Calculated properties

[SOGGA] NbWCu2Al4 (space group C222), C222 order (remark: doubtful: it includes the strain energy of another functional's geometry): total-energy difference E − E(ordered C2) = 1.626 meV/atom
[r2SCAN+SOC] BiNa4H (space group No. 12): valence-band spin splitting = 0.00 meV, spin-splitting coefficient α_VB = 0.00 eV Å, conduction-band spin splitting = 0.00 meV, coefficient α of the linear-in-k spin splitting in the conduction band = 0.00 eV Å
[DFT-r2SCAN] Ba2Zn4In3Al (space group P-4m2): E_form = -0.35 eV/atom
[r2SCAN+U] VSc2ZnO6 (space group No. 1): E_hull = 45 meV/atom, theoretical density = 4.58 g/cm^3
[DFT-r2SCAN] B-type Ho2O3: upper limit of the phonon spectrum = 640 cm⁻¹, ω_LO,max at Γ = 638 cm⁻¹, mean phonon frequency = 304 cm⁻¹, Debye temperature from the mean phonon frequency = 583 K, max. phononic bandgap width = 0 cm⁻¹, vibrational zero-point energy = 56.6 meV/atom [experiment: Ho2O3 (Mn2O3 type, Ia-3): Debye temperature 376.9 K (polycrystal, 298 K, from elastic constants)]
[DFT-r2SCAN] Ba3In2As4O16 (space group No. 14): electron occupation of the 4s subshell per arsenic atom = 0.5, normalized first moment of the occupied As 4s projected density of states about the VBM = -7.76 eV, electron occupation of the 4p subshell per arsenic atom = 1.2, normalized first moment of the occupied As 4p projected density of states about the VBM = -4.14 eV, electron occupation of the 2p subshell per oxygen atom = 5.0, normalized first moment of the occupied O 2p projected density of states about the VBM = -1.88 eV
[DFT-r2SCAN] SnSi2O6 (space group C2/c): Fröhlich coupling constant α for electrons = 1.92, conduction-band polaron binding energy = 151 meV, effective mass of the electron polaron = 0.72 m_e, Fröhlich α (holes) = 6.91, mean energy of the longitudinal polar phonons = 77 meV
[DFT (LDA)] Na2BeGeO4 (space group No. 82), using the BeAg2GeO4 cell parameters: computed E_g^dir = 3.848 eV
[DFT-r2SCAN] Pa2NHSe2 (space group No. 72): V/N = 18.0 Å³/atom
[r2SCAN+U] Na8SrCaFe6(PO4)8 (space group P-1): net spin moment = 0.00 Bohr magnetons per atom
[DFT-r2SCAN] Mn6ScAs4 (space group No. 187): V_zz at the Sc nucleus = -0.43 ×10²¹ V/m², quadrupole asymmetry parameter for scandium = 0.70, size of the Sc NMR quadrupolar coupling C_Q = 2.30 MHz, highest Sc NQR frequency = 0.467 MHz
[CAM-B3LYP] TlCl (space group Pm-3m), on the r2SCAN+rVV10 structure: computed minimum direct energy gap = 5.36 eV [experiment: smallest direct gap 3.42 eV]
[DFT-r2SCAN] VTa5 (space group No. 63): V/N = 17.6 Å³/atom
[DFT-r2SCAN] ZrULi2O6 (space group No. 146): average partial charge on lithium by Bader partitioning = 0.91 e, average partial charge on uranium by Bader partitioning = 3.02 e, average partial charge on zirconium by Bader partitioning = 2.70 e, average partial charge on oxygen by Bader partitioning = -1.26 e
[DFT-r2SCAN] ScIr3B3 (space group P63/m): real relative permittivity (n² − k²) at 633 nm = 6.8, imaginary part of the dielectric function at 633 nm = 16
[r2SCAN+SOC] Al3Sr3Ge2SbO14 (space group No. 150), mobile electrons: S (300 K, doping 1e+18 cm⁻³) = -387 μV/K, S (300 K, doping 1e+19 cm⁻³) = -198 μV/K, S (300 K, doping 1e+20 cm⁻³) = -61 μV/K
[DFT-r2SCAN] InTa2Ti4 (space group No. 12): E_form = -0.06 eV/atom
[DFT-r2SCAN] Ti4BaO9 (space group No. 59), neutral Ba-site vacancy, Ba-rich: ΔM_net = 0.0 μ_B
[DFT-PBEsol] Rb2MgZn2Se4 (space group C2/m): compression modulus = 30 GPa
[DFT-r2SCAN] Mo3Te4 (space group R-3), at 300 K: wavenumber below which vibrational modes carry 50% of the heat current = 23 cm⁻¹, wavenumber below which vibrational modes carry 90% of the heat current = 46 cm⁻¹
[DFT-r2SCAN] Sc2CSb (space group No. 194): ρ × λ (worst axis) = 142 ×10⁻¹⁶ Ω m²
[DFT-r2SCAN] amorphous Ca54B24Si15Zr7 (remark: a learned potential made the glass): density (d) = 2.165 g/cm^3, formation energy per atom = -0.178 eV/atom
[DFT-PBEsol] Nb2HfN (space group No. 129): V/N = 14.7 Å³/atom
[DFT-PBEsol] Ni2Co (space group No. 15): E_form = -0.01 eV/atom